Computed values

## NiZn2Te3 (Imm2, orthorhombic)
MACE-MPA-0 (machine-learned potential) results
unit cell volume (12 atoms): 332.1 Å³
volume per atom: 27.68 Å³

## BaRh2P2 (I4/mmm, tetragonal)
revPBE results
unit cell volume (Z = 2): 204.8 Å³

## TiGeO3 (R-3, rhombohedral)
r2SCAN+U+rVV10 results
unit cell volume (hexagonal axes, 30 atoms): 414.9 Å³

## Sr2CoSe4 (P21/c)
r2SCAN results
unit cell volume (Z = 10): 1763 Å³

## Sn2SSe (Amm2, orthorhombic)
rVV10 results
unit cell volume: 214.8 Å³
number of formula units Z: 2

## Cd6S3SeTe2 (P3m1, trigonal)
Stillinger-Weber (force field) results
unit cell volume (Z = 1): 337.2 Å³
volume per atom: 28.10 Å³

## GaOF (P4_12_12, tetragonal)
HSE06 results
unit cell volume (12 atoms): 137.3 Å³
volume per atom: 11.44 Å³

## ScTaO4 (P2_1/c, monoclinic)
HSE06 results
unit cell volume: 279.8 Å³
number of formula units Z: 4